First-principles data

Calculations on Y$_{2}$NiSnSe$_{6}$ (P2$_{1}$/c) with r2SCAN+rVV10 yield a unit cell volume of 450.0 Å³, a number of atoms in the cell of 20 and a volume per atom of 22.50 Å³.
With r2SCAN+rVV10, we obtain for Mo$_{4}$S$_{2}$Te$_{3}$Se$_{3}$ (Pm) a unit-cell volume (12 atoms) of 260.8 Å³.
With HSE06 hybrid DFT, we obtain for Hf$_{2}$SiB$_{6}$ (P6/mmm) a unit cell volume of 87.23 Å³ and a number of formula units Z of 1.
With DFT-LDA, we obtain for B2 TaRu (Pm-3m) a volume of the unit cell (2 atoms) of 30.37 Å³.
With PET-OMat-S (machine-learned potential), we obtain for NiAlGa (Amm2) a unit cell volume (12 atoms) of 183.0 Å³.
Calculations on GaO (Immm) with PET-OMat-S (machine-learned potential) yield a cell volume V of 112.4 Å³ and a number of formula units Z of 4.
With GGA-PBEsol, we obtain for GaBi3Se2Te4 (Imm2) a cell volume (Z = 2) of 580.4 Å³.
Calculations on NaAgBiO$_{3}$ (Pnn2) with r2SCAN meta-GGA yield a volume of the unit cell of 364.1 Å³ and a number of atoms in the cell of 24.
Calculations on Pb$_{3}$GeO$_{8}$ (Immm) with r2SCAN meta-GGA yield a volume of the conventional unit cell (Z = 2) of 307.9 Å³.
Calculations on Ca$_{3}$Sn$_{2}$GeF$_{18}$ (R32) with PET-MAD-S 1.6 (machine-learned potential) yield a unit-cell volume (hexagonal axes) of 1053 Å³, a number of atoms in the cell of 72 and a volume per atom of 14.62 Å³.
With DFT-LDA, we obtain for HfRh$_{2}$Fe (P4/mmm) (remark: not the ground state; doubtful: it relaxed to a cell whose proportions differ from the given one's by over 8%) a unit cell volume (4 atoms) of 55.56 Å³ and a volume per atom of 13.89 Å³.
Calculations on V$_{5}$Fe (Cmmm) with HSE06 hybrid DFT yield a unit-cell volume (Z = 2) of 148.4 Å³ and a volume per atom of 12.37 Å³.
Calculations on Ta$_{2}$Mn (P2$_{1}$/m) with HISS yield a unit-cell volume (6 atoms) of 94.22 Å³.
Calculations on LiZnGe$_{3}$ (Pmc2$_{1}$) with r2SCAN meta-GGA yield a cell volume of 191.1 Å³ and a number of formula units Z of 2.
With r2SCAN meta-GGA, we obtain for Sc$_{14}$Ni$_{3}$Ga$_{3}$ (P4$_{2}$/nmc) a unit cell volume of 1628 Å³, a number of formula units Z of 4 and a volume per atom of 20.35 Å³.
With r2SCAN meta-GGA, we obtain for LiCoP (P4/nmm) a cell volume V (Z = 2) of 78.42 Å³.
With HSE06 hybrid DFT, we obtain for BaLaAlSnO$_{6}$ (F$\bar{4}$3m) a cell volume (40 atoms) of 494.4 Å³.
With r2SCAN+U, we obtain for RbSrCrF$_{6}$ (Imma) a cell volume V of 594.0 Å³, a number of formula units Z of 4 and a volume per atom of 16.50 Å³.
Calculations on GaAlP2 (R3m) with GGA-PBE yield a conventional cell volume (hexagonal axes) of 250.5 Å³ and a number of atoms in the cell of 12.
With PET-MAD-S 1.6 (machine-learned potential), we obtain for ScAlGe (P2$_{1}$/m) a volume of the unit cell of 107.3 Å³, a number of atoms in the cell of 6 and a volume per atom of 17.88 Å³.
Calculations on MgGa$_{2}$SiN$_{4}$ (I$\bar{4}$2m) with SevenNet-0 (machine-learned potential) yield a unit cell volume of 179.5 Å³ and a number of formula units Z of 2.
With PET-OMAD-S (machine-learned potential), we obtain for Au$_{2}$In (I4/mmm) a unit-cell volume of 112.1 Å³ and a number of atoms in the cell of 6.
Calculations on Zn$_{2}$C$_{3}$ (C2/m) with PET-OMat-S (machine-learned potential) (remark: doubtful) yield a cell volume of 118.8 Å³ and a number of formula units Z of 2.
Calculations on Ca$_{4}$Rh$_{2}$NiPdZn$_{2}$ (Cm) with GGA-PBEsol yield a cell volume V (20 atoms) of 391.8 Å³.